Simulation summary

- Pt2Zn4GaAl (P-6m2): r²SCAN electron occupation of the 4p subshell per gallium atom 2.8, occupied Ga 4p band centre relative to EF -3.97 eV, electron occupation of the 3p subshell per aluminum atom 2.8, occupied Al 3p band centre relative to EF -3.98 eV
- KPb2NpBr8 (P2/m): r2SCAN+U electron occupation of the 5f subshell per neptunium atom 4.2, centroid of the occupied Np 5f PDOS (E_VBM = 0) -0.38 eV, electron occupation of the 4p subshell per bromine atom 5.4, centroid of the occupied Br 4p PDOS (E_VBM = 0) -2.26 eV
- K3Cu8Te2S4 (C2/m): r²SCAN electron occupation of the 5p subshell per tellurium atom 4.8, occupied Te 5p band centre relative to EF -3.46 eV, electron occupation of the 3p subshell per sulfur atom 5.1, occupied S 3p band centre relative to EF -3.82 eV
- La2Pt4CuSi3 (P-4m2): r²SCAN electron occupation of the 5d subshell per lanthanum atom 2.2, occupied La 5d band centre relative to EF -2.95 eV, electron occupation of the 4f subshell per lanthanum atom 0.2, occupied La 4f band centre relative to EF -2.33 eV, electron occupation of the 5d subshell per platinum atom 9.0, occupied Pt 5d band centre relative to EF -3.99 eV
- MnFe2Ir5 (Pbam): r²SCAN electron occupation of the 3d subshell per manganese atom 5.6, occupied Mn 3d band centre relative to EF -3.09 eV, electron occupation of the 3d subshell per iron atom 6.5, occupied Fe 3d band centre relative to EF -3.58 eV, electron occupation of the 5d subshell per iridium atom 8.0, occupied Ir 5d band centre relative to EF -3.48 eV
- C12H18BrN4O3Re (P-1): r2SCAN+rVV10 electron occupation of the 2p subshell per carbon atom 2.7, centroid of the occupied C 2p PDOS (E_VBM = 0) -5.17 eV, electron occupation of the 2p subshell per oxygen atom 4.5, centroid of the occupied O 2p PDOS (E_VBM = 0) -5.58 eV, electron occupation of the 4p subshell per bromine atom 5.7, centroid of the occupied Br 4p PDOS (E_VBM = 0) -0.44 eV
- Zn5Ga (P4/mmm): r²SCAN electron occupation of the 3d subshell per zinc atom 10, occupied Zn 3d band centre relative to EF -7.89 eV, electron occupation of the 4s subshell per gallium atom 1.4, occupied Ga 4s band centre relative to EF -6.12 eV, electron occupation of the 4p subshell per gallium atom 2.6, occupied Ga 4p band centre relative to EF -4.40 eV
- Pu3HfO7 (Cmcm): r2SCAN+U electron occupation of the 2p subshell per oxygen atom 4.8, centroid of the occupied O 2p PDOS (E_VBM = 0) -4.39 eV
- C10H21NO3 (P21): r2SCAN+rVV10 electron occupation of the 2p subshell per carbon atom 2.9, centroid of the occupied C 2p PDOS (E_VBM = 0) -4.33 eV, electron occupation of the 1s subshell per hydrogen atom 0.7, centroid of the occupied H 1s PDOS (E_VBM = 0) -4.88 eV, electron occupation of the 2p subshell per oxygen atom 4.8, centroid of the occupied O 2p PDOS (E_VBM = 0) -2.52 eV
- La3InSb (Fmmm): r2SCAN+rVV10 electron occupation of the 5p subshell per indium atom 2.2, occupied In 5p band centre relative to EF -1.45 eV, electron occupation of the 5s subshell per antimony atom 1.4, occupied Sb 5s band centre relative to EF -9.45 eV, electron occupation of the 5p subshell per antimony atom 3.5, occupied Sb 5p band centre relative to EF -2.75 eV
- Mn2(SO3)(OH)2 (Pnma): r2SCAN+U electron occupation of the 3d subshell per manganese atom 5.2, centroid of the occupied Mn 3d PDOS (E_VBM = 0) -2.52 eV, electron occupation of the 1s subshell per hydrogen atom 0.3, centroid of the occupied H 1s PDOS (E_VBM = 0) -6.97 eV, electron occupation of the 3p subshell per sulfur atom 2.1, centroid of the occupied S 3p PDOS (E_VBM = 0) -6.47 eV
- CsKAgI3 (P21/m): r2SCAN+rVV10 electron occupation of the 5p subshell per iodine atom 5.6, centroid of the occupied I 5p PDOS (E_VBM = 0) -1.05 eV